barium strontium gold arsenide BaSrAuAs (F-43m) by r²SCAN+rVV10 => stiffness coefficient c11 93.2 GPa, stiffness coefficient c12 20.8 GPa, stiffness coefficient c44 19.7 GPa
Ca2Pd6Sn intermetallic (C2/m) by r2SCAN => stiffness coefficient c46 -4.3 GPa
Co3Mn3Sn2O16 (Cm) by r²SCAN+U => stiffness coefficient c44 59.8 GPa, stiffness coefficient c55 59.8 GPa, stiffness coefficient c66 92.2 GPa, stiffness coefficient c15 -2.1 GPa, stiffness coefficient c25 -1.3 GPa, stiffness coefficient c35 1.0 GPa
Ti8C3N2 (C2/m) by r2SCAN => stiffness coefficient c44 81.8 GPa, stiffness coefficient c55 86.2 GPa, stiffness coefficient c66 154 GPa, stiffness coefficient c15 13.4 GPa, stiffness coefficient c25 -8.5 GPa, stiffness coefficient c35 2.8 GPa
silver titanium telluride Ag2TiTe3 (C2/m) by r²SCAN+rVV10 => stiffness coefficient c44 22.5 GPa, stiffness coefficient c55 22.0 GPa, stiffness coefficient c66 8.9 GPa, stiffness coefficient c15 5.9 GPa, stiffness coefficient c25 8.8 GPa, stiffness coefficient c35 7.1 GPa
BaCa2Ga2 intermetallic (C2/m) by r2SCAN => stiffness coefficient c11 47.2 GPa, stiffness coefficient c12 14.4 GPa, stiffness coefficient c13 15.5 GPa, stiffness coefficient c22 49.6 GPa, stiffness coefficient c23 18.2 GPa, stiffness coefficient c33 47.8 GPa
IrZn13 intermetallic (C2/m) by r2SCAN => stiffness coefficient c11 177 GPa, stiffness coefficient c12 91.8 GPa, stiffness coefficient c13 75.6 GPa, stiffness coefficient c22 135 GPa, stiffness coefficient c23 81.4 GPa, stiffness coefficient c33 176 GPa
yttrium ruthenium rhodium boride YRu2RhB2 (Cmmm) by r2SCAN => stiffness coefficient c44 92.4 GPa, stiffness coefficient c55 125 GPa, stiffness coefficient c66 123 GPa
calcium copper silver phosphide Ca2Cu3AgP4 (P-4m2) by r2SCAN => stiffness coefficient c11 125 GPa, stiffness coefficient c12 78.3 GPa, stiffness coefficient c13 76.6 GPa, stiffness coefficient c33 150 GPa, stiffness coefficient c44 44.2 GPa, stiffness coefficient c66 28.0 GPa
sodium manganese rhodium sulfide Na2MnRh2S6 (C2/m) by r2SCAN => stiffness coefficient c44 20.2 GPa, stiffness coefficient c55 19.4 GPa, stiffness coefficient c66 49.9 GPa, stiffness coefficient c15 -9.1 GPa, stiffness coefficient c25 9.1 GPa, stiffness coefficient c35 -0.3 GPa
bismuth manganese niobium oxide BiMnNbO5 (P-1) by r²SCAN+U => stiffness coefficient c44 28.1 GPa, stiffness coefficient c55 41.4 GPa, stiffness coefficient c66 23.5 GPa, stiffness coefficient c14 -0.9 GPa, stiffness coefficient c15 -3.3 GPa, stiffness coefficient c16 5.4 GPa
potassium gold selenide KAuSe (Cmcm) by r²SCAN+rVV10 => stiffness coefficient c11 48.2 GPa, stiffness coefficient c12 4.0 GPa, stiffness coefficient c13 3.6 GPa, stiffness coefficient c22 48.7 GPa, stiffness coefficient c23 22.5 GPa, stiffness coefficient c33 28.3 GPa
MnFe2Pt9 intermetallic (P4/mmm) by r2SCAN => stiffness coefficient c11 327 GPa, stiffness coefficient c12 196 GPa, stiffness coefficient c13 198 GPa, stiffness coefficient c33 327 GPa, stiffness coefficient c44 118 GPa, stiffness coefficient c66 120 GPa
potassium aluminum phosphide K3AlP2 (P-1) by r²SCAN+rVV10 => stiffness coefficient c24 2.9 GPa, stiffness coefficient c25 1.1 GPa, stiffness coefficient c26 -2.7 GPa, stiffness coefficient c34 -2.5 GPa, stiffness coefficient c35 1.3 GPa, stiffness coefficient c36 -0.5 GPa
Mg3ZrPt2 intermetallic (Pmc2_1) by r2SCAN => stiffness coefficient c11 127 GPa, stiffness coefficient c12 86.4 GPa, stiffness coefficient c13 92.9 GPa, stiffness coefficient c22 151 GPa, stiffness coefficient c23 67.7 GPa, stiffness coefficient c33 123 GPa